cubic CaMn3Al4O12 in Im-3, #204 by r2SCAN+U → volume of the unit cell 368.4 Å³, number of formula units Z 2
tetragonal Mo2CuGa5 in P-4m2, #115 by r²SCAN → volume of the unit cell 115.8 Å³, number of atoms in the cell 8, volume per atom 14.47 Å³
Rh4AuIn3 in P4/mmm by r²SCAN → volume of the unit cell (Z = 1) 129.8 Å³
orthorhombic Cu2HgSnS2Se2 in Ama2, #40 by r²SCAN → volume of the unit cell 734.1 Å³, number of atoms in the cell 32
Sr2CaAlO4F in Fmmm by r²SCAN → volume of the unit cell 964.8 Å³, number of atoms in the cell 72
monoclinic Ge3TcS8F48 in C2/m, #12 by r2SCAN+rVV10 → volume of the unit cell (120 atoms) 1697 Å³
tetragonal SrNiSn2Ge in I4mm, #107 by r²SCAN → volume of the unit cell (Z = 2) 226.0 Å³
orthorhombic AgNaS in Cmcm, #63 by PET-OMAD-S (machine-learned potential) → volume of the unit cell (Z = 4) 246.7 Å³
NbV2Ga2 in C2/m by r²SCAN → volume of the unit cell (10 atoms) 148.8 Å³, volume per atom 14.88 Å³
orthorhombic PtNi4 in Immm, #71 by PBEsol → volume of the unit cell 114.4 Å³, number of atoms in the cell 10
hexagonal Ti2Co3Si in P6_3/mmc, #194 by MACE-MPA-0 (machine-learned potential) → volume of the unit cell 147.2 Å³, number of formula units Z 2, volume per atom 12.27 Å³
Ca2Ni3CuSi2 in P3m1 by r²SCAN → volume of the unit cell 135.8 Å³, number of atoms in the cell 8
rhombohedral B4AlPSb4 in R3m, #160 by HISS → volume of the unit cell (hexagonal axes, Z = 3) 547.2 Å³
cubic Mn3Be in Pm-3n, #223 by r²SCAN → volume of the unit cell (8 atoms) 95.84 Å³
InY2AlN4 in P-4m2 by SCAN → volume of the unit cell 119.0 Å³, number of atoms in the cell 8, volume per atom 14.88 Å³
Mn3Ni2Be20Al5 in Cmc21 by r²SCAN → volume of the unit cell (Z = 4) 1103 Å³
tetragonal Mg4As2N in I4/mmm, #139 by r²SCAN → volume of the unit cell 235.3 Å³, number of formula units Z 2
CaNiSi2O6 clinopyroxene by PBE → volume of the unit cell 451.2 Å³, number of atoms in the cell 40, volume per atom 11.28 Å³
trigonal TiSi5C6 in P3m1, #156 by PET-OMAD-S (machine-learned potential) → volume of the unit cell (12 atoms) 129.3 Å³, volume per atom 10.78 Å³
orthorhombic ordered Sn0.5Si0.5O2 in Cmmm, #65 by rigid-ion Morse (force field) → volume of the unit cell (12 atoms) 121.0 Å³, volume per atom 10.08 Å³
Rh3VO6 in R3 by r2SCAN+U → volume of the unit cell (hexagonal axes, 30 atoms) 314.1 Å³
tetragonal PbTiO3 in P4mm, #99 by PET-OMat-S (machine-learned potential) → volume of the unit cell (5 atoms) 70.16 Å³
trigonal Pb2Ti2Te5 in P-3m1, #164 by rVV10 → volume of the unit cell (9 atoms) 271.1 Å³
shandite Rh3Sn2S2 by SevenNet-l3i5 (machine-learned potential) → volume of the unit cell (hexagonal axes, 21 atoms) 382.6 Å³
CrF2 in P42/mnm by r2SCAN+U → volume of the unit cell (Z = 2) 83.28 Å³
CrB-type ZrPd by rev-vdW-DF2 → volume of the unit cell (Z = 4) 151.2 Å³, volume per atom 18.90 Å³
Fe4SbAs in Imma by PET-OMat-S (machine-learned potential) → volume of the unit cell (24 atoms) 351.4 Å³
hexagonal HfZr2 in P6/mmm, #191 by rev-vdW-DF2 → volume of the unit cell (Z = 1) 67.23 Å³, volume per atom 22.41 Å³
tetragonal IrNi6Ag in P4/mmm, #123 by PBEsol → volume of the unit cell (8 atoms) 93.13 Å³, volume per atom 11.64 Å³
tetragonal HgAl2Se4 in P-42m, #111 by HSE06 → volume of the unit cell 182.5 Å³, number of atoms in the cell 7
orthorhombic MgSeO4 in Cmcm, #63 by SevenNet-l3i5 (machine-learned potential) → volume of the unit cell 306.9 Å³, number of formula units Z 4
Nb3MoAs6 in Cm by PET-OMAD-S (machine-learned potential) → volume of the unit cell (20 atoms) 362.2 Å³